Simulation summary

| Compound | Symmetry | System | Method | Remark | Result |
|---|---|---|---|---|---|
| CsRbAgSb | No. 11 | neutral vacant Sb site (VSb), supercell of 32 atoms | DFT (r2SCAN) | - | mean outward shift of the defect site's first shell of neighbours -0.115 Å; largest shift of a host atom 0.409 Å |
| Ba₂YZrO₆ | No. 12 | neutral Zr-on-Ba antisite defect (ZrBa), supercell of 30 atoms | DFT (r2SCAN) | doubtful: the result may have an error that comes from the set-up or the analysis | mean outward shift of the defect site's first shell of neighbours -0.634 Å |
| Pd₁₄CuBi | No. 38 | neutral Cu-on-Pd antisite defect (CuPd) (site 2 of 7), supercell of 32 atoms | DFT (r2SCAN) | - | mean outward shift of the defect site's first shell of neighbours -0.032 Å; largest shift of a host atom 0.051 Å |
| Sc₅Se₄S | No. 71 | neutral vacant Sc site (VSc) (site 3 of 3), supercell of 30 atoms | DFT (r2SCAN) | - | mean outward shift of the defect site's first shell of neighbours 0.006 Å; largest shift of a host atom 0.096 Å |
| Ta₃Nb₂TiC₆ | No. 1 | neutral vacant C site (VC) (site 3 of 6), supercell of 24 atoms | DFT (r2SCAN) | - | mean outward shift of the defect site's first shell of neighbours 0.056 Å; largest shift of a host atom 0.069 Å |
| InGa₄BAs₆ | No. 115 | neutral vacant As site (VAs) (next to 2 B and 2 Ga), supercell of 24 atoms | DFT (r2SCAN) | - | mean outward shift of the defect site's first shell of neighbours 0.034 Å; largest shift of a host atom 0.476 Å |
| TaMo₃ | No. 123 | neutral vacant Mo site (VMo) (next to 4 Mo and 4 Ta), supercell of 32 atoms | DFT (r2SCAN) | - | mean outward shift of the defect site's first shell of neighbours -0.038 Å; largest shift of a host atom 0.059 Å |
| TiCo₅Al₄ | No. 123 | neutral Al-on-Ti antisite defect (AlTi), supercell of 40 atoms | DFT (PBEsol) | - | mean outward shift of the defect site's first shell of neighbours 0.013 Å; largest shift of a host atom 0.021 Å |
| Mg₄YPt₂ | No. 136 | neutral vacant Pt site (VPt), supercell of 28 atoms | DFT (r2SCAN) | - | mean outward shift of the defect site's first shell of neighbours 0.012 Å; largest shift of a host atom 0.297 Å |
| W₃MoS₅Te₃ | No. 8 | neutral Mo-on-Te antisite defect (MoTe) (site 3 of 3), supercell of 24 atoms | r2SCAN+D3(BJ) | - | mean outward shift of the defect site's first shell of neighbours -0.106 Å; largest shift of a host atom 0.134 Å |
| Ta2WMoN4 | P3m1 | neutral W-on-Ta antisite (site 2 of 2), 32-atom cell | DFT (r2SCAN) | - | mean outward shift of the defect site's first shell of neighbours -0.009 Å; largest shift of a host atom 0.081 Å |
| Ti₄Mo | No. 2 | neutral Ti-on-Mo antisite defect (TiMo), supercell of 30 atoms | DFT (r2SCAN) | - | mean outward shift of the defect site's first shell of neighbours 0.020 Å; largest shift of a host atom 0.232 Å |
| CoPtNi3Al3 | P4mm | neutral Al vacancy (site 1 of 3), 32-atom cell | DFT (r2SCAN) | - | mean outward shift of the defect site's first shell of neighbours -0.145 Å; largest shift of a host atom 0.280 Å |
| TaCoSi | No. 62 | neutral vacant Co site (VCo), supercell of 24 atoms | DFT (r2SCAN) | - | mean outward shift of the defect site's first shell of neighbours -0.021 Å; largest shift of a host atom 0.164 Å |
| Ti₂CdC | No. 194 | neutral vacant Ti site (VTi), supercell of 32 atoms | DFT (r2SCAN) | - | mean outward shift of the defect site's first shell of neighbours 0.092 Å; largest shift of a host atom 0.117 Å |
| InAl₂N₂As | No. 8 | neutral vacant Al site (VAl) (site 1 of 4), supercell of 36 atoms | DFT (r2SCAN) | doubtful: a label or description may not fit the structure that was computed | mean outward shift of the defect site's first shell of neighbours 0.019 Å; largest shift of a host atom 2.642 Å |
| CoNi₃ | No. 187 | neutral Ni-on-Co antisite defect (NiCo), supercell of 36 atoms | DFT (r2SCAN) | - | mean outward shift of the defect site's first shell of neighbours 0.001 Å; largest shift of a host atom 0.003 Å |
| ZrPd5Ga | P4/mmm | neutral Pd vacancy (12-fold site), 28-atom cell | DFT (r2SCAN) | - | mean outward shift of the defect site's first shell of neighbours -0.030 Å; largest shift of a host atom 0.031 Å |
| Sc₅Te₂ | No. 63 | neutral vacant Sc site (VSc) (site 2 of 5), supercell of 28 atoms | DFT (r2SCAN) | - | mean outward shift of the defect site's first shell of neighbours -0.026 Å; largest shift of a host atom 0.063 Å |
| Mo₂S₃Se | No. 26 | neutral vacant S site (VS) (site 2 of 3), supercell of 24 atoms | r2SCAN+D3(BJ) | - | mean outward shift of the defect site's first shell of neighbours -0.024 Å; largest shift of a host atom 0.039 Å |
| Al₅P₄Sb | No. 8 | neutral vacant P site (VP) (site 3 of 4), supercell of 30 atoms | DFT (r2SCAN) | - | mean outward shift of the defect site's first shell of neighbours -0.161 Å; largest shift of a host atom 0.366 Å |
| MgZnGa2Al2O8 | Imm2 | neutral Ga-on-Al antisite, 28-atom cell | hybrid DFT (HSE06) | - | mean outward shift of the defect site's first shell of neighbours 0.057 Å; largest shift of a host atom 0.071 Å |